[r²SCAN+SOC] Nb₄Co₂N in Fd3̄m: orbital magnetic moment of cobalt with spins along the a axis = 0.086 μB